Simulation summary

At the r²SCAN level, the (01-12) face of Zr4N (zirconium nitride) (space group P-3m1) shows a work function of 3.74 eV.

At the r²SCAN level, intermetallic TaFeIrPt (space group Pmmm) shows an elastic constant (C11) of 368 GPa, an elastic constant (C12) of 186 GPa, an elastic constant (C13) of 210 GPa, an elastic constant (C22) of 451 GPa, an elastic constant (C23) of 181 GPa and an elastic constant (C33) of 383 GPa.

At the r²SCAN level, Mg3RhIr2Sn3 (space group P-62m) shows a theoretical band gap with spin-orbit coupling of 0.00 eV.

According to r2SCAN + SOC, Rb2SnAs2 (rubidium tin arsenide) (space group Ibam) (remark: The undoped crystal's own electrons and holes change the coefficient by 10 μV/K or more up to 10¹⁸ per cm³ at 900 K, and the second set's often at heavier doping and lower temperature too. Those values hang on the gap, and on giving electrons and holes the same relaxation time. r2SCAN usually makes a gap too narrow) has a undoped Seebeck coefficient (a, 600 K) of -673 μV/K, a undoped Seebeck coefficient (a, 900 K) of -325 μV/K, a undoped Seebeck coefficient (b, 900 K) of -141 μV/K and a undoped Seebeck coefficient (c, 900 K) of -382 μV/K.

At the DFT-LDA level, In substituting for Zn in ZrTiZn4 (space group F-43m) (1 in 16) (remark: doubtful: it includes the strain energy of another functional's geometry) shows a substitution energy of 0.41 eV.

At the r²SCAN level, CaGa2O4 (space group P21/c) shows an energy above hull of 1 meV/atom, a cohesive energy of 5.19 eV/atom and a density of 4.37 g/cm³.

According to HSE, Mg11As4Se5 (space group C2/m) has a theoretical band gap of 2.23 eV.

At the r²SCAN level, the 119Sn Mössbauer effect in Rb2BaSnO4 (rubidium barium tin oxide) (space group I-4) shows an isomer shift against CaSnO3 or SnO2 (Sn) of 0.60 mm/s, a quadrupole splitting (Sn) of -0.70 mm/s, a field gradient Vzz (Sn) of 8.40 ×10²¹ V/m² and a field gradient's asymmetry (Sn) of 0.00.

According to r2SCAN+U shifted to the HSE06 gap, Ca1 Fe1 La1 O6 V1 (space group P1) has a refractive index at long wavelengths of 2.25, an electronic permittivity of 5.08, a refractive index at 589 nm of 2.35, a birefringence at long wavelengths of 0.069, a birefringence at 589 nm of 0.079 and an onset of direct absorption at 1 per μm of 2.85 eV.

According to GGA-PBEsol, CrHfAs2 (chromium hafnium arsenide) (space group P-3m1) (-2% (0001) biaxial strain) has a net magnetic moment of 0.00 μB per atom.

At the GGA-PBEsol level, intermetallic ZnInCd3 (space group Cm) shows a lowest optical phonon at the zone centre (negative if imaginary) of 51.62 cm⁻¹.

At the r2SCAN+rVV10 level, Ca3AlAs3 (calcium aluminum arsenide) (space group Cmce) shows a field gradient Vzz (Al) of -0.87 ×10²¹ V/m², a field gradient's asymmetry (Al) of 0.47, a quadrupole coupling size (Al) of 3.10 MHz and a highest NQR line (Al) of 0.893 MHz.

According to r²SCAN, Li2MoTe3 (lithium molybdenum telluride) (space group Amm2) has a formation energy of -0.55 eV per atom.

According to r2SCAN shifted to the HSE06 gap, gallium monophosphide (space group P4_2/mnm) has a theoretical onset above band gap of 0.85 eV, an onset of direct absorption at 10 per μm of 3.46 eV, a direct absorption at 589 nm of 0.064 per μm and an efficiency of an ideal solar cell 0.5 μm thick by direct absorption of 7.7 %.

According to r2SCAN+U, PbAc2NiO6 (lead actinium nickel oxide) (space group C2/m) has a mean spins with what they induce (Ni) of 2 μB.

According to r²SCAN, Y3Zr3TaN8 (yttrium zirconium tantalum nitride) (space group R-3m) has a colour CIELAB (L*) of 41, a colour CIELAB (a*) of -2, a colour CIELAB (b*) of -23 and a colour CIELAB (C*) of 23.

At the r2SCAN + SOC level, mobile holes (h⁺) in NaCuTiS3 (sodium copper titanium sulfide) (space group Pnma) (remark: The undoped crystal's own electrons and holes change the coefficient by 10 μV/K or more up to 10¹⁸ per cm³ at 300 K, up to 10²⁰ at 600 K and up to 10²⁰ at 900 K, and the second set's often at heavier doping and lower temperature too. Those values hang on the gap, and on giving electrons and holes the same relaxation time. r2SCAN usually makes a gap too narrow. HSE06 gives these bands a gap of 0.96 eV) shows a highest power factor over relaxation time (300 K) of 9.7 ×10¹⁰ W/(m K² s), a highest power factor over relaxation time (600 K) of 16 ×10¹⁰ W/(m K² s) and a highest power factor over relaxation time (900 K) of 19 ×10¹⁰ W/(m K² s).

According to r²SCAN, Sm3Cu4Ge4 (samarium copper germanide) (space group Immm) has a volume of 18.2 Å³ per atom.

According to r²SCAN, intermetallic Sr2Pt4CuSn3 (space group P-4m2) has a plasma frequency of 4.65 eV, a rms Fermi velocity of 6.35 ×10⁵ m/s, a resistivity times mean free path of 14.8 ×10⁻¹⁶ Ω m², a lowest plasma frequency of 3.51 eV, a highest plasma frequency of 5.12 eV and a resistivity times mean free path along best axis of 12.0 ×10⁻¹⁶ Ω m².

At the GGA-PBEsol level, Rb3IrH6 (space group Fm-3m) (at 3 GPa) shows a median energy of the optical transitions of 7.204 eV.

According to r2SCAN+U, Cr3O4 (space group I41/amd) has a volume of 10.4 Å³ per atom.

At the PET-OMat-S+D3(BJ) (machine-learned potential) level, C20H12N4S4 (space group C2/c) (P = 3 GPa) (remark: without LO-TO splitting) shows a highest zone-center phonon frequency of 3199 cm⁻¹.

According to r2SCAN + SOC, mobile holes (h⁺) in zinc-blende beryllium monosulfide has a Seebeck coefficient at 300 K (doping 1e+18 per cm³) of 568 μV/K, a Seebeck coefficient at 300 K (doping 1e+19 per cm³) of 372 μV/K, a Seebeck coefficient at 300 K (doping 1e+20 per cm³) of 193 μV/K and a Seebeck coefficient at 300 K (doping 1e+21 per cm³) of 67 μV/K.

At the PET-OMat-S (machine-learned potential) level, intermetallic FeRhCo2 (space group P4/mmm) shows a bulk modulus of 121 GPa.